{"compound": "Sn2Se", "space_group": "P63/mmc", "method": "optPBE-vdW", "unit-cell volume (Z = 2) [Å³]": 167.2}